{"compound": "RbAgZrSe2S", "space_group": "P21/m, monoclinic", "method": "r²SCAN+rVV10", "energy offset between the first and second valence bands [eV]": 0.53}
{"compound": "half-Heusler HfCoBi", "space_group": "F-43m, cubic", "method": "r2SCAN meta-GGA", "energy offset between the first and second valence bands [eV]": 0.00}
{"compound": "KMgHBr2", "space_group": "P4/mmm, tetragonal", "method": "r2SCAN meta-GGA", "energy offset between the first and second valence bands [eV]": 0.66}
{"compound": "C2H4N8O2Zn", "space_group": "C2/c", "method": "r²SCAN+rVV10", "energy offset between the first and second valence bands [eV]": 0.00}
{"compound": "YAgMo2O8 (silver yttrium molybdate)", "space_group": "C2/m, monoclinic", "method": "r2SCAN meta-GGA", "energy offset between the first and second valence bands [eV]": 0.08}
{"compound": "(H3O)BF4", "space_group": "P-1, triclinic", "method": "r²SCAN+rVV10", "energy offset between the first and second valence bands [eV]": 0.01}
{"compound": "pyrite-type CdSe2", "space_group": "Pa-3", "method": "r²SCAN+rVV10", "energy offset between the first and second valence bands [eV]": 0.00}
{"compound": "TlBaO2Br", "space_group": "Cmcm", "method": "r2SCAN meta-GGA", "energy offset between the first and second valence bands [eV]": 0.22}